Simulation summary

Compound, Symmetry, Method, Result
rhombohedral CaSn(SO4)3, #161, DFT-r2SCAN, vibrational frequency with the highest IR intensity 966 cm^-1; absolute infrared intensity of the most intense band 2577 km/mol; sum of IR intensities 12473 km/mol; highest longitudinal-optic (LO) polar mode frequency 1325 cm^-1
monoclinic Ag5Au5Zn2, #12, DFT-r2SCAN, G 24.3 GPa; E 68.4 GPa; Poisson ratio 0.41; theoretical density 13.6 g/cm³; B 121 GPa; universal elastic anisotropy (AU) 2.4